DFT results

Formula	Space group	Theory	Enthalpy of formation [eV atom⁻¹]
Cs2RbCrH6	Fm-3m	r2SCAN	-0.30